crystal & space group & system & theory & remark & result \\
\hline
La9In4 & I4/m & - & DFT-r2SCAN & - & elastic stiffness C16 -2.1 GPa \\
SrCaP2 & P-62m & Si on P's site, site 2e at 0 0 0.19, in the growth that favours it most & r2SCAN+rVV10 with HSE06 band edges & - & formation energy ΔE$_f$ with the Fermi level at the center of the bandgap 2.32 eV \\
BiZn$_2$O$_2$(PO$_4$) & Pnma & vacancy-mediated Zn self-diffusion, ion charge: 2, path: the easiest that leads in all three directions & r2SCAN on a learned potential's paths & - & migration barrier E$_m$ for 3D percolation 2.65 eV \\
NASICON-type sodium zirconium arsenate & - & - & DFT-r2SCAN & - & Na-projected mean phonon frequency 142 cm^-1; Zr-projected mean phonon frequency 231 cm^-1; As-projected mean phonon frequency 344 cm^-1; O-projected mean phonon frequency 449 cm^-1 \\
Cr3V(PO4)6 & P1 & - & r2SCAN+U & - & energy above the convex hull 61 meV/atom; density ρ 3.09 g/cc \\
Rh$_5$Fe & P4/mmm & at 5 GPa & DFT-PBEsol & not the ground state & unit-cell parameter a 2.649 angstrom; c-axis lattice parameter 11.03 angstrom; density ρ 12.24 g/cc; mean nearest-neighbor separation 2.600 angstrom; shortest Fe–neighbor distance in the first coordination shell 2.551 angstrom; longest Fe bond length in the first coordination shell 2.649 angstrom \\
Ga$_2$SiTe & I$\bar{4}$2d & - & r2SCAN+rVV10 & - & Ga-projected mean phonon frequency 155 cm^-1; Si-projected mean phonon frequency 322 cm^-1; Te-projected mean phonon frequency 114 cm^-1 \\
RhPd$_2$Pt$_3$ & P4/mmm & - & DFT-r2SCAN & - & elastic stiffness C11 373 GPa; elastic stiffness C12 138 GPa; elastic stiffness C13 184 GPa; elastic stiffness C33 284 GPa; elastic stiffness C44 92.7 GPa; elastic stiffness C66 48.4 GPa \\